Computed values

[r2SCAN+rVV10 shifted to the HSE06 gap] C₂₀H₂₈S₄ in P1̄: calculated energy difference ΔE (absorption onset minus band gap) = 0.04 eV, optical absorption edge at 10 μm⁻¹ (direct transitions only) = 3.18 eV, α at 589 nm (direct transitions only) = 0.00 per μm, ideal solar cell efficiency η (thickness L = 0.5 μm, direct absorption) = 10.8 %
[r2SCAN shifted to the HSE06 gap] YMnInS3 in Cmcm: calculated energy difference ΔE (absorption onset minus band gap) = 0.26 eV, optical absorption edge at 10 μm⁻¹ (direct transitions only) = 2.96 eV, α at 589 nm (direct transitions only) = 0.00 per μm, ideal solar cell efficiency η (thickness L = 0.5 μm, direct absorption) = 8.8 %
[r2SCAN+rVV10 shifted to the HSE06 gap] C₁₁H₁₂N₄S₂ in P1̄: calculated energy difference ΔE (absorption onset minus band gap) = 0.10 eV, optical absorption edge at 10 μm⁻¹ (direct transitions only) = 2.93 eV, α at 589 nm (direct transitions only) = 0.00 per μm, ideal solar cell efficiency η (thickness L = 0.5 μm, direct absorption) = 5.4 %
[r2SCAN+rVV10 shifted to the HSE06 gap] BeSb2 in C2/c: calculated energy difference ΔE (absorption onset minus band gap) = 0.16 eV, optical absorption edge at 10 μm⁻¹ (direct transitions only) = 1.79 eV, α at 589 nm (direct transitions only) = 27 per μm, ideal solar cell efficiency η (thickness L = 0.5 μm, direct absorption) = 17.5 %
[r2SCAN+U shifted to the HSE06 gap] PbMnNpO₅ in P1̄: calculated energy difference ΔE (absorption onset minus band gap) = 0.15 eV, optical absorption edge at 10 μm⁻¹ (direct transitions only) = 3.13 eV, α at 589 nm (direct transitions only) = 0.00 per μm, ideal solar cell efficiency η (thickness L = 0.5 μm, direct absorption) = 9.4 %
[r2SCAN shifted to the HSE06 gap] Ag₈Se₂S in Cm: calculated energy difference ΔE (absorption onset minus band gap) = 0.19 eV, optical absorption edge at 10 μm⁻¹ (direct transitions only) = 0.86 eV, α at 589 nm (direct transitions only) = 52 per μm, ideal solar cell efficiency η (thickness L = 0.5 μm, direct absorption) = 12.6 %
[r2SCAN shifted to the HSE06 gap] Al2CrS4 in P-1: calculated energy difference ΔE (absorption onset minus band gap) = 0.40 eV, optical absorption edge at 10 μm⁻¹ (direct transitions only) = 3.85 eV, α at 589 nm (direct transitions only) = 0.00 per μm, ideal solar cell efficiency η (thickness L = 0.5 μm, direct absorption) = 9.5 %
[r2SCAN shifted to the HSE06 gap] CuPtSbS₃ in P2₁2₁2₁: calculated energy difference ΔE (absorption onset minus band gap) = 0.16 eV, optical absorption edge at 10 μm⁻¹ (direct transitions only) = 1.66 eV, α at 589 nm (direct transitions only) = 36 per μm, ideal solar cell efficiency η (thickness L = 0.5 μm, direct absorption) = 28.9 %
[r2SCAN+rVV10 shifted to the HSE06 gap] RbPtPaTe₃ in Cmcm: calculated energy difference ΔE (absorption onset minus band gap) = 0.24 eV, optical absorption edge at 10 μm⁻¹ (direct transitions only) = 1.69 eV, α at 589 nm (direct transitions only) = 27 per μm, ideal solar cell efficiency η (thickness L = 0.5 μm, direct absorption) = 25.5 %
[r2SCAN+rVV10 shifted to the HSE06 gap] CuS₂Br in P2₁/c: calculated energy difference ΔE (absorption onset minus band gap) = 0.08 eV, optical absorption edge at 10 μm⁻¹ (direct transitions only) = 2.04 eV, ideal solar cell efficiency η (thickness L = 0.5 μm, direct absorption) = 25.8 %
[r2SCAN shifted to the HSE06 gap] CsEr₂Cu₃S₅ in Cmcm (remark: 4f levels left out): calculated energy difference ΔE (absorption onset minus band gap) = 0.35 eV, optical absorption edge at 10 μm⁻¹ (direct transitions only) = 3.13 eV, α at 589 nm (direct transitions only) = 0.00 per μm, ideal solar cell efficiency η (thickness L = 0.5 μm, direct absorption) = 7.8 %
[r2SCAN shifted to the HSE06 gap] CaMgSi₂P₄ in I4̄: calculated energy difference ΔE (absorption onset minus band gap) = 0.58 eV, optical absorption edge at 10 μm⁻¹ (direct transitions only) = 2.92 eV, α at 589 nm (direct transitions only) = 0.29 per μm, ideal solar cell efficiency η (thickness L = 0.5 μm, direct absorption) = 13.2 %
[r2SCAN+rVV10 shifted to the HSE06 gap] K2SnAs2S6 in P-3: calculated energy difference ΔE (absorption onset minus band gap) = 0.29 eV, optical absorption edge at 10 μm⁻¹ (direct transitions only) = 2.91 eV, α at 589 nm (direct transitions only) = 0.00 per μm, ideal solar cell efficiency η (thickness L = 0.5 μm, direct absorption) = 15.2 %
[r2SCAN+rVV10 shifted to the HSE06 gap] NaDyTe2 in R-3m (remark: 4f levels left out): calculated energy difference ΔE (absorption onset minus band gap) = 1.21 eV, optical absorption edge at 10 μm⁻¹ (direct transitions only) = 3.04 eV, α at 589 nm (direct transitions only) = 0.00 per μm, ideal solar cell efficiency η (thickness L = 0.5 μm, direct absorption) = 2.5 %
[r2SCAN shifted to the HSE06 gap] Ag2BeGeS4 in I-4: calculated energy difference ΔE (absorption onset minus band gap) = 0.14 eV, optical absorption edge at 10 μm⁻¹ (direct transitions only) = 3.34 eV, α at 589 nm (direct transitions only) = 0.00 per μm, ideal solar cell efficiency η (thickness L = 0.5 μm, direct absorption) = 7.3 %
[r2SCAN+rVV10 shifted to the HSE06 gap] Cs₂N₂Te in R3̄m: calculated energy difference ΔE (absorption onset minus band gap) = 0.19 eV, optical absorption edge at 10 μm⁻¹ (direct transitions only) = 2.57 eV, α at 589 nm (direct transitions only) = 0.00 per μm, ideal solar cell efficiency η (thickness L = 0.5 μm, direct absorption) = 10.3 %
[r2SCAN+rVV10 shifted to the HSE06 gap] Ba₂YAlSe₅ in P1̄: calculated energy difference ΔE (absorption onset minus band gap) = 0.77 eV, optical absorption edge at 10 μm⁻¹ (direct transitions only) = 3.89 eV, α at 589 nm (direct transitions only) = 0.00 per μm, ideal solar cell efficiency η (thickness L = 0.5 μm, direct absorption) = 2.3 %
[r2SCAN+U shifted to the HSE06 gap] AuV₂O₆ in C2/c: calculated energy difference ΔE (absorption onset minus band gap) = 0.00 eV, optical absorption edge at 10 μm⁻¹ (direct transitions only) = 1.43 eV, ideal solar cell efficiency η (thickness L = 0.5 μm, direct absorption) = 29.6 %
[r2SCAN shifted to the HSE06 gap] Na4Pu3AsS8 in R-3m: calculated energy difference ΔE (absorption onset minus band gap) = 0.19 eV, optical absorption edge at 10 μm⁻¹ (direct transitions only) = 2.88 eV, α at 589 nm (direct transitions only) = 0.00 per μm, ideal solar cell efficiency η (thickness L = 0.5 μm, direct absorption) = 15.2 %
[r2SCAN+rVV10 shifted to the HSE06 gap] LuH₂Br in R3̄m: calculated energy difference ΔE (absorption onset minus band gap) = 0.42 eV, optical absorption edge at 10 μm⁻¹ (direct transitions only) = 2.78 eV, α at 589 nm (direct transitions only) = 0.00 per μm, ideal solar cell efficiency η (thickness L = 0.5 μm, direct absorption) = 6.7 %
[r2SCAN+rVV10 shifted to the HSE06 gap] Tl₂TeS₈ in P1̄: calculated energy difference ΔE (absorption onset minus band gap) = 0.12 eV, optical absorption edge at 10 μm⁻¹ (direct transitions only) = 2.59 eV, α at 589 nm (direct transitions only) = 1.6 per μm, ideal solar cell efficiency η (thickness L = 0.5 μm, direct absorption) = 20.3 %
[r2SCAN+rVV10 shifted to the HSE06 gap] BaAuScTe3 in Pnma: calculated energy difference ΔE (absorption onset minus band gap) = 0.23 eV, optical absorption edge at 10 μm⁻¹ (direct transitions only) = 2.11 eV, α at 589 nm (direct transitions only) = 9.8 per μm, ideal solar cell efficiency η (thickness L = 0.5 μm, direct absorption) = 20.8 %
[r2SCAN+rVV10 shifted to the HSE06 gap] InGaSe₃ in Cmc2₁: calculated energy difference ΔE (absorption onset minus band gap) = 0.25 eV, optical absorption edge at 10 μm⁻¹ (direct transitions only) = 2.92 eV, α at 589 nm (direct transitions only) = 1.7 per μm, ideal solar cell efficiency η (thickness L = 0.5 μm, direct absorption) = 19.2 %
[r2SCAN shifted to the HSE06 gap] CsRh5S8 in C2/m: calculated energy difference ΔE (absorption onset minus band gap) = 0.35 eV, optical absorption edge at 10 μm⁻¹ (direct transitions only) = 1.85 eV, α at 589 nm (direct transitions only) = 21 per μm, ideal solar cell efficiency η (thickness L = 0.5 μm, direct absorption) = 21.2 %
[r2SCAN shifted to the HSE06 gap] Na₄Cr₃VSe₈ in R3̄m: calculated energy difference ΔE (absorption onset minus band gap) = 0.00 eV, α at 589 nm (direct transitions only) = 4.0 per μm, ideal solar cell efficiency η (thickness L = 0.5 μm, direct absorption) = 33.0 %
[r2SCAN+U+rVV10 shifted to the HSE06 gap] WTeCl₉ in P1̄: calculated energy difference ΔE (absorption onset minus band gap) = 0.23 eV, optical absorption edge at 10 μm⁻¹ (direct transitions only) = 2.79 eV, α at 589 nm (direct transitions only) = 0.00 per μm, ideal solar cell efficiency η (thickness L = 0.5 μm, direct absorption) = 17.0 %
[r2SCAN+rVV10 shifted to the HSE06 gap] C₄H₂Cl₂N₂S in P2₁/c: calculated energy difference ΔE (absorption onset minus band gap) = 0.09 eV, optical absorption edge at 10 μm⁻¹ (direct transitions only) = 3.47 eV, α at 589 nm (direct transitions only) = 0.00 per μm, ideal solar cell efficiency η (thickness L = 0.5 μm, direct absorption) = 1.4 %
[r2SCAN+rVV10 shifted to the HSE06 gap] NaTlGa₂Te₄ in I422: calculated energy difference ΔE (absorption onset minus band gap) = 0.18 eV, optical absorption edge at 10 μm⁻¹ (direct transitions only) = 2.28 eV, α at 589 nm (direct transitions only) = 4.7 per μm, ideal solar cell efficiency η (thickness L = 0.5 μm, direct absorption) = 23.9 %
[r2SCAN+rVV10 shifted to the HSE06 gap] Ba₄PuCl₁₀ in I4/m: calculated energy difference ΔE (absorption onset minus band gap) = 0.05 eV, optical absorption edge at 10 μm⁻¹ (direct transitions only) = 2.49 eV, α at 589 nm (direct transitions only) = 4.4 per μm, ideal solar cell efficiency η (thickness L = 0.5 μm, direct absorption) = 22.0 %
[r2SCAN shifted to the HSE06 gap] Rb₂YCu₃F₁₂ in C2: calculated energy difference ΔE (absorption onset minus band gap) = 0.02 eV, optical absorption edge at 10 μm⁻¹ (direct transitions only) = 1.74 eV, ideal solar cell efficiency η (thickness L = 0.5 μm, direct absorption) = 26.8 %
[r2SCAN+rVV10 shifted to the HSE06 gap] K₂CdTe₂ in Ibam: calculated energy difference ΔE (absorption onset minus band gap) = 0.05 eV, optical absorption edge at 10 μm⁻¹ (direct transitions only) = 3.32 eV, α at 589 nm (direct transitions only) = 0.00 per μm, ideal solar cell efficiency η (thickness L = 0.5 μm, direct absorption) = 7.2 %
[r2SCAN+U shifted to the HSE06 gap] Li₃Cr₄O₈ in R3̄m: calculated energy difference ΔE (absorption onset minus band gap) = 0.05 eV, optical absorption edge at 10 μm⁻¹ (direct transitions only) = 2.13 eV, ideal solar cell efficiency η (thickness L = 0.5 μm, direct absorption) = 20.0 %